DFT-r2SCAN gives LaIr2Si4 (space group Pnma) a volume per atom of 17 Å3/atom. HSE12s predicts that Ir2Rh3Pt2 (space group #12) has a volume per atom of 14 Å3/atom. r²SCAN+U gives K3Ag2NiF9 (space group #164) a volume per atom of 15 Å3/atom. r²SCAN+rVV10 predicts that Ag2GeMo2S3 (space group #6) has a volume per atom of 18 Å3/atom. DFT-r2SCAN predicts that K2TlAgF6 (space group #14) has a volume per atom of 17 Å3/atom. PET-OMAD-S (machine-learned potential) gives Cd2I3Cl3 (space group #5) (+1% biaxial strain in the (001) plane) a volume per atom of 42 Å3/atom. PET-OMAD-S (machine-learned potential) predicts that La3Al (space group #221) has a volume per atom of 29 Å3/atom. PET-MAD-S 1.6 (machine-learned potential) gives Ba2P (space group #139) a volume per atom of 35 Å3/atom. DFT-r2SCAN predicts that K2CuMnS4 (space group Fddd) has a volume per atom of 24 Å3/atom. r²SCAN+SOC predicts that BaZrS3 (space group C2/m) has a volume per atom of 26 Å3/atom. DFT-r2SCAN gives LaPr4Ga (space group P4/mmm) a volume per atom of 34 Å3/atom. r²SCAN0 predicts that AlTa2O6 (space group P42/mnm) has a volume per atom of 11 Å3/atom. rSCAN gives YSc2 (space group R-3m) a volume per atom of 27 Å3/atom. DFT-r2SCAN predicts that Ce5Gd2O13 (space group #160) has a volume per atom of 14 Å3/atom. PET-OMat-S (machine-learned potential) predicts that PdSi3 (space group Pmmn) has a volume per atom of 15 Å3/atom.